Simulation summary

Cl2Cu2O5Te2 (space group #81) / r2SCAN+U / minimum tellurium–oxygen bond distance d_min 1.88 Å / minimum copper–oxygen bond distance d_min 1.94 Å / minimum copper–chlorine bond distance d_min 2.23 Å
Ag8BaPd4 (space group #139) / DFT (r2SCAN) / ε_2 at 0.5 eV excluding the intraband (Drude) term 40 / ε_2 at 0.75 eV excluding the intraband (Drude) term 49 / ε_2 at 1 eV excluding the intraband (Drude) term 43 / ε_2 at 1.25 eV excluding the intraband (Drude) term 22 / ε_2 at 1.5 eV excluding the intraband (Drude) term 14 / ε_2 at 2 eV excluding the intraband (Drude) term 11
Hf2Ru (space group #123) / DFT (r2SCAN) / atomic volume 18.6 A^3/atom
PdScZn11 (space group #12) / DFT (r2SCAN) / energy width ΔE of the hyperbolic window 0.00 eV / ⟨ε_2^inter⟩ (800–2500 nm) 47
Co3RuIr4 (space group P4/mmm) / DFT (r2SCAN) / compression modulus 285 GPa
PdSc2Si (space group #11) / DFT (r2SCAN) / shear modulus G 52.8 GPa / elastic modulus (E) 135 GPa / Poisson's ratio (μ) 0.28 / mass per unit volume 4.95 g/cm3 / hydrostatic bulk modulus 101 GPa / universal anisotropy factor A_U 0.63
InSb (110) [F-43m] on CdSe (10-10) [P63mc] / r2SCAN+rVV10 with HSE06 band edges / VBO (InSb relative to CdSe) 1.25 eV / CBO (InSb relative to CdSe) -0.11 eV
Ba5O15Ta4 (space group #164), substitutional Mo on the Ta site, Wyckoff position 2c at (0, 0, 0.31) / r2SCAN with HSE06 band edges / 300 K emission peak width (FWHM) for capture of a VBM hole by the 0 charge state 0.68 eV
BiCr2CsO8 (space group #12) / hybrid DFT (HSE06) / computed E_gap 2.79 eV
LiZr5 (space group #123) / DFT (r2SCAN) (remark: without LO-TO splitting) / maximum zone-center phonon frequency (no LO-TO splitting) 359 cm-1
Sc(NO3)3·5H2O (space group #2) / r2SCAN+rVV10 / electron DOS effective mass 18 m₀ / conduction-band effective DOS at 300 K 1.9e+21 per cm³ / energy separation between the two lowest conduction bands 0.09 eV / density of states effective mass of holes 32 m₀ / effective density of states in the valence band at 300 K 4.5e+21 per cm³ / splitting of the top two valence bands 0.00 eV
Cu2AgZn3 (space group P4/mmm) / DFT (r2SCAN) / electronic density of states at the Fermi level N(E_F) 0.25 per eV per atom
MoO(PO4) (space group Cc) / r2SCAN+U / effective mass of holes at 27° to the a-axis 4.6 m₀ / hole effective mass at 27° from the normal to the ab plane 11 m₀ / hole effective mass along the b axis 18 m₀
AgH6MgRh (space group #216), cell parameters taken from NaMgRhH6 / hybrid DFT (HSE06) / computed E_gap 3.11 eV
Y2Mo3O12 (space group C2/c) / DFT (r2SCAN) / E_hull 0.0 meV per atom / energy of cohesion 6.21 eV atom⁻¹ / mass per unit volume 4.80 g/cm3 [measured: Y2Mo3O12 (tetragonal, P-421m): density = 4.79 g/cm³]
MoNbS8Ta2 (space group #25) / r2SCAN+rVV10 / minimum molybdenum–sulfur bond distance d_min 2.43 Å / minimum tantalum–sulfur bond distance d_min 2.45 Å / minimum niobium–sulfur bond distance d_min 2.47 Å
AgCrTe2 (space group #160) / r2SCAN+rVV10 (remark: may be too low, without LO-TO splitting) / upper limit of the phonon spectrum 240 cm-1
BiOTe (space group #139) / hybrid DFT (HSE06) (remark: doubtful) / computed E_gap 0.36 eV
Bi3Te6Y (space group #160) / AMSET without the carriers' screening of phonons (r2SCAN's bands fitted to HSE06's, with spin-orbit coupling) / POP share of the total electron scattering rate at 600 K (pure crystal) 91 % / n-type power factor anisotropy at 600 K (AMSET, best-axis peak over worst-axis value at the same doping) 25.1 / peak n-type thermoelectric power factor S²σ at 600 K along the most favorable axis, from AMSET 16.6 μW/(cm K²) / AMSET n-type conductivity at 600 K for n = 10¹⁹ cm⁻³ 121 S/cm / AMSET-calculated mobility at 600 K for an electron concentration of 10¹⁹ cm⁻³ 52 cm²/(V s)
FeK2O3 (space group #15) / r2SCAN+U / atomic volume 15.3 A^3/atom
C12H8N2O6U (space group #9) / r2SCAN+rVV10 / per-atom electron population of the occupied U(5f) states 2.6 / normalized first moment of the occupied U 5f projected density of states about the VBM -1.76 eV / per-atom electron population of the occupied C(2p) states 2.6 / normalized first moment of the occupied C 2p projected density of states about the VBM -4.64 eV / per-atom electron population of the occupied O(2p) states 4.5 / normalized first moment of the occupied O 2p projected density of states about the VBM -2.71 eV
CsHoTe3Zn (space group #63), substitutional Mn on the Zn site, at the allowed chemical potentials that minimize its formation energy / r2SCAN+rVV10 with HSE06 band edges / formation energy (charge -1, Fermi level at VBM) 1.87 eV
Al2Ca2Ga (space group #12) / DFT (r2SCAN) / gallium electric field gradient (V_zz) 2.65 ×10²¹ V/m² / η of the EFG at Ga 0.33 / magnitude of e²qQ/h at the Ga site 10.9 MHz / highest nuclear quadrupole resonance frequency of gallium 5.57 MHz
CoNb2NiV2 (space group #38) / DFT (r2SCAN) / minimum vanadium–cobalt bond distance d_min 2.33 Å / NN Ni–Ni separation 2.40 Å / NN V–V separation 2.40 Å / minimum niobium–nickel bond distance d_min 2.74 Å